{"compound": "tetragonal BaCuSF", "space_group": "P4/nmm, #129", "method": "r²SCAN+rVV10", "shear modulus [GPa]": 32, "Young's modulus [GPa]": 84}
{"compound": "T2-MgAl₂C₂", "method": "DFT-r2SCAN", "shear modulus [GPa]": 101, "Young's modulus [GPa]": 245}
{"compound": "antiperovskite La₃InO", "method": "r²SCAN+rVV10", "shear modulus [GPa]": 41, "Young's modulus [GPa]": 104}
{"compound": "orthorhombic V₂MoAl", "space_group": "Ama2, #40", "method": "DFT-r2SCAN", "shear modulus [GPa]": 74.4, "Young's modulus [GPa]": 197, "Poisson ratio": 0.33, "density [g/cm³]": 6.59, "hydrostatic bulk modulus [GPa]": 188, "universal anisotropy index": 0.39}